Compound  Space group  System  Method  Remark  Result  experiment
VTe2  P-3m1  -  r²SCAN+rVV10  -  barrier to sliding 3.19 meV/Å²; barrier to sliding, at the harder gap if there are two 3.19 meV/Å²  -
CuSnZn  F-43m  -  r2SCAN meta-GGA  -  volume 18 Å³/atom  -
Au3SiSn2  C2/c  -  r2SCAN meta-GGA  -  colour CIELAB (L*) 83; colour CIELAB (a*) -1; colour CIELAB (b*) 5; colour CIELAB (C*) 5  -
CoLa2NiSn4  Amm2  -  r2SCAN meta-GGA  -  quadrupole coupling size (Ni) 5.49 MHz; highest NQR line (Ni) 2.75 MHz  -
gallium(III) selenide  Cmc21  -  r²SCAN+D3(BJ)-ATM  -  energy of formation -0.6 eV/atom  Ga2Se3 (cubic, F-43m): formation enthalpy -408.8 kJ/mol, or -0.8474 eV/atom (298 K)
Co2Y4Zn3  P2/m  -  r2SCAN meta-GGA  -  theoretical band gap 0.0 eV  -
AgF5Pt  C2/c  -  r2SCAN meta-GGA  -  energy above hull 0.0 meV/atom; cohesive energy 3.30 eV/atom; density 6.02 g/cm³; formation energy with spin-orbit coupling -1.474 eV/atom  -
F6IrTl2  I4/mmm  -  r2SCAN meta-GGA  -  volume 18 Å³/atom  -
NdP2Ru2  I4/mmm  -  r2SCAN meta-GGA  -  mean Bader charge (Nd) 1.63 e; mean Bader charge (Ru) -0.24 e; mean Bader charge (P) -0.57 e  -
BP2Ru3Sc3 (10-10) surface  P-62m  11.3 Å thick  DFT (PBEsol)  -  surface energy 2.3 J/m2  -
BiO6PdSb  P312  -  r2SCAN meta-GGA  -  strongest infrared line 502 cm-1; strongest infrared line's intensity 4058 km/mol; total infrared intensity 7874 km/mol; highest polar longitudinal frequency 649 cm-1  -
Ba2Ga3Pt4Sb  C222  -  DFT (PBEsol)  -  density of states within about 0.4 eV of the Fermi level 0.421 states/eV per atom  -
Ba5SnTe6  C2/m  Te vacancy (VTe), Wyck. 4i, x/a = 0.26, y/b = 0, z/c = 0.74  r²SCAN+rVV10 with HSE06 band edges  further charges may be stable  zero phonon line (hole capture at charge +1) 1.50 eV; relaxation energy (hole capture at charge +1) 0.47 eV; mean phonon energy (hole capture at charge +1) 11 meV; lower bound on the Huang Rhys factor (hole capture at charge +1) 41.5; classical barrier to nonradiative capture (hole capture at charge +1) 0.55 eV; emission peak if radiative (hole capture at charge +1) 1.02 eV  -
AsIn2LiTe2  I-4m2  -  r²SCAN+rVV10  -  shear modulus 15 GPa; Young's modulus 40 GPa  -
InPd4Se8  F-43m  -  r2SCAN meta-GGA  -  interband ε2 (3 eV) 11; interband ε2 (5 eV) 4.4  -
monoclinic LaTaO4  P21/c  N on O's site, site 4e at 0.33 0.67 0.95  r²SCAN with HSE06 band edges  -  zero phonon line (electron capture at charge 0) 3.19 eV; mean phonon energy (electron capture at charge 0) 51 meV; emission peak if radiative (electron capture at charge 0) 2.08 eV  -